Compound; Space group; Theory; Result
MnInBr3; Pnma; r2SCAN+U+rVV10; "bulk-to-shear modulus ratio 1.92; speed of sound (longitudinal) 2.80 km s⁻¹; transverse speed of sound 1.55 km s⁻¹; mean acoustic wave velocity 1.73 km s⁻¹; Debye temperature 169 K; κ_min 0.35 W/mK"
CsBaAu3H6; R3; r²SCAN; "distance to the convex hull 48 meV atom⁻¹; atomization energy per atom 2.75 eV/atom; crystal density 5.70 g/cm^3; heat of formation with spin-orbit effects included -0.299 eV/atom"